SiO2 (silicon dioxide) (space group Cmce) by non-SCC DFTB (tight binding) → volume of the conventional unit cell 790.3 Å³, number of formula units Z 16
rhombohedral B13C2 by DFT-PBEsol → unit cell volume (hexagonal axes, Z = 3) 331.5 Å³
TaTi3C4 (space group Pm-3m) by rVV10 → cell volume V 85.03 Å³, number of atoms in the cell 8
Cs2PdBr4Cl2 (space group I4/mmm) by r2SCAN+rVV10 → unit cell volume (Z = 2) 566.3 Å³
Zr5AuIn2 (space group P4/mmm) by DFT-PBEsol → unit-cell volume 166.4 Å³, number of atoms in the cell 8
Ta4Mo (space group I4/m) by DFT-PBEsol → cell volume V 171.8 Å³, number of formula units Z 2, volume per atom 17.18 Å³
NaNbO2 (space group R3m) by DFT-HSE06 → unit-cell volume (hexagonal axes, 12 atoms) 130.9 Å³
LaBi2O4Br (space group P4/mmm) by DFT-PBEsol → unit cell volume 144.4 Å³, number of formula units Z 1
LaPt4Ga6 (space group P-6m2) by OFR2 → unit cell volume 186.9 Å³, number of formula units Z 1
Hg3ZnBr4 (space group P-1) by r2SCAN+D4 → unit cell volume 478.6 Å³, number of formula units Z 2
ScPt2Zn (space group Fm-3m) by HSE12s → unit cell volume (Z = 4) 255.6 Å³
TaTi2W2Mo (space group Amm2) by DFT-HSE06 → unit cell volume 195.5 Å³, number of formula units Z 2, volume per atom 16.30 Å³
AgCd2InSe4 (space group I-42m) by DFT-r2SCAN → conventional cell volume (Z = 2) 455.5 Å³
SnPbGe2 (space group P-4m2) by PET-OMAD-S (machine-learned potential) → unit cell volume (Z = 1) 120.4 Å³
KInMo2O8 (space group P-3m1) by DFT-HSE06 → cell volume (Z = 1) 218.7 Å³
rock-salt lead(II) telluride by DFT-PBE → unit cell volume 281.7 Å³, number of atoms in the cell 8, volume per atom 35.22 Å³
CsRb3Mg2Sn2 (space group Pm) by DFT-r2SCAN → unit cell volume (8 atoms) 355.9 Å³
Cd3PI3 (space group Pm) by PET-MAD-S 1.6+D3(BJ) (machine-learned potential) → cell volume (Z = 1) 247.8 Å³
Pt2TiGa (space group I4/mmm) by DFT-r2SCAN → cell volume 119.8 Å³, number of atoms in the cell 8
MnGaSbO5 (space group Pbam) by r2SCAN+U → cell volume V (32 atoms) 361.9 Å³
Y3InO (space group Pm-3m) by DFT (LDA) → unit cell volume 101.1 Å³, number of formula units Z 1
Pb2FeNbO6 (space group P4/mmm) by SevenNet-l3i5 (machine-learned potential) → unit-cell volume (10 atoms) 133.2 Å³
ordered Ge0.5Si0.5P (space group Cm) by r2SCAN+D3(BJ)-ATM → unit-cell volume (24 atoms) 506.6 Å³, volume per atom 21.11 Å³
LiZrRhSi (space group F-43m) by DFT (LDA) → unit cell volume (16 atoms) 225.2 Å³, volume per atom 14.07 Å³
Ba5Bi3 (space group P63/mcm) by DFT-PBE → cell volume V (Z = 2) 728.8 Å³
KICl2 (potassium dichloroiodate(I)) (space group C2/c) by DFT-PBEsol → unit cell volume 598.4 Å³, number of atoms in the cell 16, volume per atom 37.40 Å³
Ti2Cd (space group I4/mmm) by DFT-PBE → unit cell volume (Z = 2) 110.9 Å³
MgNiO3 (space group R-3) by DFT-r2SCAN → unit cell volume (hexagonal axes, Z = 6) 278.4 Å³, volume per atom 9.280 Å³
KAg2VCl6 (space group R3) by r2SCAN+U+rVV10 → unit cell volume (hexagonal axes) 735.3 Å³, number of formula units Z 3
Li4Fe5Sb3O16 (space group P1) by PBE+U → unit cell volume (28 atoms) 319.5 Å³
ordered Ta0.75Nb0.25C (space group Cmmm) by DFT-PBE → volume of the conventional unit cell (16 atoms) 179.8 Å³
Hf2CrIn (space group P4/mmm) by r2SCAN+rVV10 → unit cell volume 74.94 Å³, number of formula units Z 1